DFT results

When MgAs2O6 in P-31m is calculated with r2SCAN meta-GGA, the net magnetic moment is 0.00 μB per atom.